Y2CuAu4Al3 (P-4m2)
functional: r2SCAN
unit cell volume (10 atoms): 192.5 Å³

monoclinic MgMn₃Fe₈O₁₆ (Pm)
functional: r2SCAN+U
unit cell volume (Z = 1): 306.9 Å³
volume per atom: 10.96 Å³

Mg2GeZnS4 (P4mm)
functional: r2SCAN
unit cell volume: 142.7 Å³
number of atoms in the cell: 8

monoclinic In₂₄As₇PO₅₆ (C2)
functional: r2SCAN
unit cell volume (176 atoms): 1989 Å³